Computed values

compound; functional; result
Cmcm BaPd(010) on Fm3̄m KCl(100); r2SCAN+rVV10; "minimum interfacial distance 3.18 Å; interface dipole 0.827 eV"
Fm3̄m YH₂(110) on F4̄3m CdS(110); r2SCAN+rVV10; "minimum interfacial distance 2.63 Å; interface dipole -2.87 eV"
P-43m Cu3TaTe4(100) on Ibam Na3AgO2(110); r2SCAN+rVV10; minimum interfacial distance 1.84 Å
Pm-3m HfRu(110) on Fd-3m La2Hf2O7(110); r2SCAN+rVV10; "minimum interfacial distance 2.14 Å; interface dipole 1.90 eV"
Fm-3m Ir(110) on Fd-3m C(111), fit 4; r2SCAN+rVV10; minimum interfacial distance 2.08 Å
P2₁/c Co₂Al₉(101) on P4₂/nmc ZrO₂(101); r2SCAN+rVV10; minimum interfacial distance 1.80 Å
Pm3̄m TaIr₃(100) on P4/nmm SnO(001); r2SCAN+rVV10; "minimum interfacial distance 2.48 Å; interface dipole 1.44 eV"
P4/mmm MnGa(001) on Pnma YScO₃(100); r2SCAN+rVV10; minimum interfacial distance 2.03 Å
Pm3̄m NiAl(110) on P6̄2m CaP(101̄0); r2SCAN+rVV10; "minimum interfacial distance 2.30 Å; interface dipole 2.36 eV"
Pmmn RuB2(110) on Pnma Sb2S3(100); r2SCAN+rVV10; "minimum interfacial distance 1.89 Å; interface dipole 0.84 eV"
Fm3̄m TiN(100) on P4/nmm SmSF(001); r2SCAN+rVV10; "minimum interfacial distance 2.76 Å; interface dipole -1.80 eV"
P6₃/mmc VP(101̄0) on C2/m Y₂Si₂O₇(110); r2SCAN+rVV10; "minimum interfacial distance 1.74 Å; interface dipole 1.32 eV"
Fm3̄m TiN(100) on Pm3̄m Na₃OCl(100); r2SCAN+rVV10; "minimum interfacial distance 2.03 Å; interface dipole 1.33 eV"
Fm-3m NdSe(100) on R-3m RbLuSe2(0001); r2SCAN+rVV10; "minimum interfacial distance 3.52 Å; interface dipole 0.986 eV"
Pm-3m Fe4N(110) on I-42d ZnSiAs2(110); r2SCAN+rVV10; "minimum interfacial distance 2.39 Å; interface dipole -0.542 eV"
Fm3̄m TbAs(100) on I4/mmm Bi₂O₂Te(112); r2SCAN+rVV10; minimum interfacial distance 2.37 Å
C2/m TaTe2(20-1) on C2/m In2Ge2O7(110); r2SCAN+rVV10; "minimum interfacial distance 3.01 Å; interface dipole -0.789 eV"
Fm3̄m Pd(110) on C2/m MgV₂O₆(001); r2SCAN+rVV10; "minimum interfacial distance 2.04 Å; interface dipole -0.209 eV"
P63/mmc Ti(10-10) on Fm-3m SrPo(100); r2SCAN+rVV10; "minimum interfacial distance 2.86 Å; interface dipole 1.12 eV"
P6₃/mmc Nb₄AlC₃(0001) on Cm AlGa₃N₄(010) [wurtzite (11-20)]; r2SCAN+rVV10; "minimum interfacial distance 2.16 Å; interface dipole 0.566 eV"
Pm3̄m VRh₃(100) on I4̄2d MgGeAs₂(001); r2SCAN+rVV10; "minimum interfacial distance 2.45 Å; interface dipole 0.46 eV"
Fm3̄m Au(110) on I4̄2d ZnGeAs₂(110); r2SCAN+rVV10; "minimum interfacial distance 2.49 Å; interface dipole 0.240 eV"
P3221 SiO2(10-10) on F-43m BeTe(110); r2SCAN+rVV10; minimum interfacial distance 1.46 Å
I-42d MgGeP2(001) on P-4m2 AlGaAs2(001) [zincblende (100)]; r2SCAN+rVV10; minimum distance across the interface 2.37 Å
Fm3̄m NdTe(100) on Fm3̄m BaS(100); r2SCAN+rVV10; "minimum interfacial distance 2.92 Å; interface dipole 1.01 eV"
P4₁2₁2 SiO₂(100) on Fm3̄m HfO₂(110); r2SCAN+rVV10; minimum interfacial distance 1.62 Å
P6₃/mcm Zr₅Al₃C(101̄0) on Cmc2₁ SrBi₂Ta₂O₉(100), fit 2; r2SCAN+rVV10; "minimum interfacial distance 1.76 Å; interface dipole -1.20 eV"
P2₁3 CoSi(100) on I4₁md TaP(001), fit 2; r2SCAN+rVV10; "minimum interfacial distance 2.35 Å; work function of CoSi minus that of TaP 0.0451 eV"
R3m InSe(0001) on P4₁2₁2 SiO₂(001); r2SCAN+rVV10; "minimum interfacial distance 2.07 Å; interface dipole -2.00 eV"
Fm3̄m CoSi₂(111) on Pnma SnSe(100); r2SCAN+rVV10; "minimum interfacial distance 2.63 Å; interface dipole 0.82 eV"
Fm3̄m LaTe(100) on F4̄3m YNiBi(100); r2SCAN+rVV10; "minimum interfacial distance 2.68 Å; interface dipole -0.66 eV"
Pmmn Ag₃Sn(100) on F4̄3m InSb(110); r2SCAN+rVV10; "minimum interfacial distance 2.81 Å; interface dipole 0.23 eV"